{"formula": "HPC-Bi2O3", "xc": "r2SCAN", "direction-averaged hole mass mh (harmonic mean) [m_e]": 2.698}
{"formula": "post-perovskite CaPtO3", "xc": "PBEsol", "full-QHA αV/3 at 300 K (PBEsol) [ppm/K]": 8.1, "fraction of the positive contribution to thermal expansion canceled by modes with negative Grüneisen parameters at 300 K (PBEsol) [%]": 0.00}
{"formula": "La2Zn3Al6", "sg": "P-62m", "xc": "r2SCAN", "lightness in the CIE L*a*b* color space": 83, "CIE a*": 2, "CIELAB b*": -1, "metric chroma C*ab": 2}
{"formula": "thallium nickel iron fluoride Tl2NiFeF6", "sg": "I4/mmm, no. 139", "xc": "r2SCAN+U", "Curie temperature [K]": 127, "MFA critical temperature Tc [K]": 178, "paramagnetic Curie temperature θp [K]": -154, "magnon bandwidth W [meV]": 46, "spin-wave stiffness [meV Å²]": 251, "Aex [pJ/m]": 1.4}
{"formula": "MnAl2SeS3", "sg": "P1, no. 1", "xc": "r2SCAN", "largest local spin moment inside an integration sphere [Bohr magnetons]": 4.23}
{"formula": "barium palladium oxide BaPd2O4", "sg": "I41/a, no. 88", "xc": "r2SCAN", "μ_Pd [Bohr magnetons]": 0.44, "μ_O [Bohr magnetons]": 0.22}
{"formula": "Sn4CGe3", "sg": "P-4m2, no. 115", "xc": "r2SCAN", "lowest ω_opt(Γ) (< 0 if imaginary) [cm^-1]": 48.29}
{"formula": "intermetallic SrCa2Mg2", "sg": "P4/mbm, no. 127", "xc": "r2SCAN", "B0 [GPa]": 22}
{"formula": "Ge2VO6", "sg": "P21/c, no. 14", "xc": "r2SCAN+U", "n-type DOS effective mass [m_e]": 4.0, "effective conduction band density of states (300 K) [per cm³]": 2e+20, "separation between the lowest conduction band and the next one of the same spin [eV]": 0.00, "energy offset to the CBM of the other spin channel [eV]": 0.71, "effective mass of a hole (m*h) [m_e]": 9.3, "density of states effective mass of holes [m_e]": 5.6}
{"formula": "Rb2TaPo3O12", "sg": "R-3m, no. 166", "xc": "r2SCAN", "DOS(EF) (with SOC) [per eV per atom]": 0.18}
{"formula": "theta-Al2O3", "case": "V_O", "xc": "HSE06", "remark": "shallow levels aren't counted", "highest stable charge state [e]": 2, "minimum stable charge [e]": -1}
{"formula": "intermetallic Hf2Zn3In", "sg": "Fmmm, no. 69", "xc": "r2SCAN", "N_5d(EF) of Hf in states/(eV·Hf atom)": 0.95, "N_3d(EF) of Zn in states/(eV·Zn atom)": 0.015, "N_5s(EF) of In in states/(eV·In atom)": 0.006, "N_5p(EF) of In in states/(eV·In atom)": 0.14}
{"formula": "intermetallic Ba2Ag3ZnBi4", "sg": "P-4m2, no. 115", "xc": "r2SCAN+rVV10", "mean Ba Bader volume [Å^3]": 29.3, "mean Ag Bader volume [Å^3]": 24.0, "mean Zn Bader volume [Å^3]": 19.8, "mean Bi Bader volume [Å^3]": 34.1}
{"formula": "TaNbO2I6", "sg": "Cm, no. 8", "xc": "rVV10", "remark": "doubtful: the cell and its end members may not have kept one structure", "mixing enthalpy with respect to C2/m NbOI3 and C2/m TaOI3 [meV per atom]": -0.123}
{"formula": "amorphous B37Si37Al26 oxide", "xc": "r2SCAN+rVV10", "remark": "a learned potential made the glass", "mass per unit volume [g cm⁻³]": 2.190, "E [GPa]": 53.008, "cation coordination number (mean)": 3.675, "mean bond length [Å]": 1.586, "energy of formation [eV per atom]": -2.842}
{"formula": "intermetallic Cs2RbAu3", "sg": "P4/mmm, no. 123", "xc": "HSE06", "theoretical bandgap energy [eV]": 0.8}